{"formula": "monoclinic HfCu2Te3", "sg": "C2/m", "case": "Hf interstitial (Hf_i), at the allowed chemical potentials that minimize its formation energy", "xc": "r2SCAN with HSE06 band edges", "remark": "further charges may be stable", "defect formation energy ΔH_D,q (q = +4, E_F = E_V) [eV]": 2.47, "defect formation energy ΔH_D,q (q = +3, E_F = E_V) [eV]": 2.39, "defect formation energy ΔH_D,q (q = +2, E_F = E_V) [eV]": 2.86, "defect formation energy ΔH_D,q (q = +1, E_F = E_V) [eV]": 3.18}
{"formula": "hexagonal AlPtHf", "sg": "P-62m", "xc": "PBEsol with spin–orbit coupling", "SC gap [meV]": 0.29, "superconducting gap spread [%]": 76, "λ_L [nm]": 86, "ξ [nm]": 140, "phonon-enhanced Sommerfeld coefficient [mJ/(K² mol of formula units)]": 6.3, "electronic density of states N(E_F) for both spin directions [per eV per atom]": 0.54}